Calculated properties

* I41md NbP(001) on Cmcm TiSi2(010): r2SCAN+rVV10 minimum interfacial distance 2.53 Å
* P63/mcm Hf5Si3(10-10) on Cmcm Gd3NbO7(100): r2SCAN+rVV10 minimum interfacial distance 2.13 Å, interfacial dipole 2.70 eV